First-principles data

Within r2SCAN meta-GGA, Ca2RhPd3Ge4 (P-4m2, No. 115) is found to have an imaginary part of the dielectric constant due to interband transitions at 0.5 eV of 49, an imaginary part of the dielectric constant due to interband transitions at 0.75 eV of 53, an imaginary part of the dielectric constant due to interband transitions at 1 eV of 39, an imaginary part of the dielectric constant due to interband transitions at 1.25 eV of 33, an imaginary part of the dielectric constant due to interband transitions at 1.5 eV of 22 and an imaginary part of the dielectric constant due to interband transitions at 2 eV of 15. Within r2SCAN meta-GGA, half-Heusler ErAuPb is found to have an imaginary part of the dielectric constant due to interband transitions at 3 eV of 14 and an imaginary part of the dielectric constant due to interband transitions at 5 eV of 7.4. Zn2Ga4Sn (C2/m, No. 12) was studied in r2SCAN meta-GGA, where its imaginary part of the dielectric constant due to interband transitions at 0.5 eV equals 222, its imaginary part of the dielectric constant due to interband transitions at 0.75 eV equals 135, its imaginary part of the dielectric constant due to interband transitions at 1 eV equals 95, its imaginary part of the dielectric constant due to interband transitions at 1.25 eV equals 71, its imaginary part of the dielectric constant due to interband transitions at 1.5 eV equals 58 and its imaginary part of the dielectric constant due to interband transitions at 2 eV equals 31. Zr2Bi (I4/mmm) was studied in r2SCAN meta-GGA, where its imaginary part of the dielectric constant due to interband transitions at 3 eV equals 12 and its imaginary part of the dielectric constant due to interband transitions at 5 eV equals 14. Within r2SCAN meta-GGA, Sr2ZnGe2 (C2/m, No. 12) is found to have an imaginary part of the dielectric constant due to interband transitions at 3 eV of 18 and an imaginary part of the dielectric constant due to interband transitions at 5 eV of 5.3. Within r2SCAN meta-GGA, Pd5Cu2Au (Immm, No. 71) is found to have an imaginary part of the dielectric constant due to interband transitions at 0.5 eV of 96, an imaginary part of the dielectric constant due to interband transitions at 0.75 eV of 55, an imaginary part of the dielectric constant due to interband transitions at 1 eV of 44, an imaginary part of the dielectric constant due to interband transitions at 1.25 eV of 33, an imaginary part of the dielectric constant due to interband transitions at 1.5 eV of 27 and an imaginary part of the dielectric constant due to interband transitions at 2 eV of 20. Within r2SCAN meta-GGA, ZrNbSi (Pnma, No. 62) is found to have an imaginary part of the dielectric constant due to interband transitions at 3 eV of 14 and an imaginary part of the dielectric constant due to interband transitions at 5 eV of 8.7. MgAg2In (P63/mmc, No. 194) was studied in r2SCAN meta-GGA, where its imaginary part of the dielectric constant due to interband transitions at 0.5 eV equals 50, its imaginary part of the dielectric constant due to interband transitions at 0.75 eV equals 17, its imaginary part of the dielectric constant due to interband transitions at 1 eV equals 12, its imaginary part of the dielectric constant due to interband transitions at 1.25 eV equals 11, its imaginary part of the dielectric constant due to interband transitions at 1.5 eV equals 18 and its imaginary part of the dielectric constant due to interband transitions at 2 eV equals 26.